Crystal & Space group & Method & Result \\
\hline
NbTe$_{4}$ (niobium tetratelluride) & P4/mcc & r²SCAN+rVV10 & G 24.9 GPa; elastic modulus (E) 62.6 GPa; negative ratio of transverse to axial strain 0.25; crystallographic density D$_{x}$ 6.81 g/cm^3; K 42.5 GPa; universal anisotropy factor A$_{U}$ 1.0 \\
Cu$_{2}$InSn & Pmc2$_{1}$ & PET-OMat-S (machine-learned potential) & lowest zone-center optical phonon frequency (negative if imaginary) 56.19 cm⁻¹ \\